Simulation summary

According to r2SCAN + SOC, holes in BaF6Sn2 in #15 has a (S²σ/τ)_max at T = 300 K of 10 ×10¹⁰ W/(m K² s), a (S²σ/τ)_max at T = 600 K of 14 ×10¹⁰ W/(m K² s) and a (S²σ/τ)_max at T = 900 K of 17 ×10¹⁰ W/(m K² s).

At the HSE06 + SOC level, electrons in CsO12P3Th2 in #15 (remark: The electrons are so heavy that they may hop rather than move in bands, which the calculation assumes) shows a (S²σ/τ)_max at T = 300 K of 2.3 ×10¹⁰ W/(m K² s), a (S²σ/τ)_max at T = 600 K of 2.1 ×10¹⁰ W/(m K² s) and a (S²σ/τ)_max at T = 900 K of 1.9 ×10¹⁰ W/(m K² s).

According to r2SCAN + SOC, electrons in Ca6PtO8 in Fm-3m has a (S²σ/τ)_max at T = 300 K of 11 ×10¹⁰ W/(m K² s), a (S²σ/τ)_max at T = 600 K of 25 ×10¹⁰ W/(m K² s) and a (S²σ/τ)_max at T = 900 K of 36 ×10¹⁰ W/(m K² s).

According to r2SCAN + SOC, electrons in Sr4PtO6 in R-3c has a (S²σ/τ)_max at T = 300 K of 21 ×10¹⁰ W/(m K² s), a (S²σ/τ)_max at T = 600 K of 27 ×10¹⁰ W/(m K² s) and a (S²σ/τ)_max at T = 900 K of 27 ×10¹⁰ W/(m K² s).

According to HSE06 + SOC, holes in moganite (O2Si) in #15 (remark: The holes are so heavy that they may hop rather than move in bands, which the calculation assumes) has a (S²σ/τ)_max at T = 300 K of 15 ×10¹⁰ W/(m K² s), a (S²σ/τ)_max at T = 600 K of 21 ×10¹⁰ W/(m K² s) and a (S²σ/τ)_max at T = 900 K of 21 ×10¹⁰ W/(m K² s).

According to HSE06 + SOC, electrons in Ag2CdSe2SiTe2 in #5 has a largest ratio of power factor to scattering time at 300 K with a thermopower of at least 100 μV/K in magnitude of 1.4 ×10¹⁰ W/(m K² s), a largest ratio of power factor to scattering time at 600 K with a thermopower of at least 100 μV/K in magnitude of 3.9 ×10¹⁰ W/(m K² s) and a largest ratio of power factor to scattering time at 900 K with a thermopower of at least 100 μV/K in magnitude of 16 ×10¹⁰ W/(m K² s).

At the HSE06 + SOC level, holes in GaIrMgTi in #216 shows a (S²σ/τ)_max at T = 300 K of 20 ×10¹⁰ W/(m K² s), a (S²σ/τ)_max at T = 600 K of 67 ×10¹⁰ W/(m K² s) and a (S²σ/τ)_max at T = 900 K of 110 ×10¹⁰ W/(m K² s).

According to r2SCAN + SOC, holes in InSiTe3 in #162 (remark: The undoped crystal's own electrons and holes change the coefficient by 10 μV/K or more up to 10¹⁸ per cm³ at 600 K and up to 10¹⁹ at 900 K, and the second set's often at heavier doping and lower temperature too. Those values, of which some even have their sign reversed, hang on the gap, and on giving electrons and holes the same relaxation time. r2SCAN usually makes a gap too narrow. HSE06 gives these bands a gap of 0.81 eV) has a (S²σ/τ)_max at T = 300 K of 16 ×10¹⁰ W/(m K² s), a (S²σ/τ)_max at T = 600 K of 37 ×10¹⁰ W/(m K² s) and a (S²σ/τ)_max at T = 900 K of 51 ×10¹⁰ W/(m K² s).

According to r2SCAN + SOC, electrons in B2GaLi3O6 in #2 has a (S²σ/τ)_max at T = 300 K of 3.3 ×10¹⁰ W/(m K² s), a (S²σ/τ)_max at T = 600 K of 9.1 ×10¹⁰ W/(m K² s) and a (S²σ/τ)_max at T = 900 K of 16 ×10¹⁰ W/(m K² s).

According to r2SCAN + SOC, electrons in ordered Cd0.2Zn0.8O in #119 (remark: The undoped crystal's own electrons and holes change the coefficient by 10 μV/K or more up to 10¹⁸ per cm³ at 900 K, and the second set's often at heavier doping and lower temperature too. Those values hang on the gap, and on giving electrons and holes the same relaxation time. r2SCAN usually makes a gap too narrow. HSE06 gives these bands a gap of 1.88 eV) has a (S²σ/τ)_max at T = 300 K of 1.5 ×10¹⁰ W/(m K² s), a (S²σ/τ)_max at T = 600 K of 4.1 ×10¹⁰ W/(m K² s) and a (S²σ/τ)_max at T = 900 K of 7.5 ×10¹⁰ W/(m K² s).

At the HSE06 + SOC level, electrons in Au2O4Zn in #88 shows a (S²σ/τ)_max at T = 300 K of 21 ×10¹⁰ W/(m K² s), a (S²σ/τ)_max at T = 600 K of 28 ×10¹⁰ W/(m K² s) and a (S²σ/τ)_max at T = 900 K of 30 ×10¹⁰ W/(m K² s).

At the r2SCAN + SOC level, holes in Ag3PS4 in #218 (remark: The undoped crystal's own electrons and holes change the coefficient by 10 μV/K or more up to 10¹⁸ per cm³ at 900 K, and the second set's often at heavier doping and lower temperature too. Those values hang on the gap, and on giving electrons and holes the same relaxation time. r2SCAN usually makes a gap too narrow. HSE06 gives these bands a gap of 1.86 eV) shows a (S²σ/τ)_max at T = 300 K of 22 ×10¹⁰ W/(m K² s), a (S²σ/τ)_max at T = 600 K of 50 ×10¹⁰ W/(m K² s) and a (S²σ/τ)_max at T = 900 K of 65 ×10¹⁰ W/(m K² s).

According to HSE06 + SOC, electrons in AuCu3S2 in #1 has a largest ratio of power factor to scattering time at 300 K with a thermopower of at least 100 μV/K in magnitude of 6.6 ×10¹⁰ W/(m K² s).

At the HSE06 + SOC level, electrons in FO3SeY in #14 shows a (S²σ/τ)_max at T = 300 K of 11 ×10¹⁰ W/(m K² s), a (S²σ/τ)_max at T = 600 K of 23 ×10¹⁰ W/(m K² s) and a (S²σ/τ)_max at T = 900 K of 30 ×10¹⁰ W/(m K² s).

According to r2SCAN + SOC, holes in Cu2CdSiTe2S2 in C2 (remark: The undoped crystal's own electrons and holes change the coefficient by 10 μV/K or more up to 10¹⁸ per cm³ at 900 K, and the second set's often at heavier doping and lower temperature too. Those values hang on the gap, and on giving electrons and holes the same relaxation time. r2SCAN usually makes a gap too narrow. HSE06 gives these bands a gap of 1.55 eV) has a (S²σ/τ)_max at T = 300 K of 17 ×10¹⁰ W/(m K² s), a (S²σ/τ)_max at T = 600 K of 41 ×10¹⁰ W/(m K² s) and a (S²σ/τ)_max at T = 900 K of 58 ×10¹⁰ W/(m K² s).

According to HSE06 + SOC, holes in F2MgO6S2 in #147 (remark: The holes are so heavy that they may hop rather than move in bands, which the calculation assumes) has a (S²σ/τ)_max at T = 300 K of 18 ×10¹⁰ W/(m K² s), a (S²σ/τ)_max at T = 600 K of 17 ×10¹⁰ W/(m K² s) and a (S²σ/τ)_max at T = 900 K of 15 ×10¹⁰ W/(m K² s).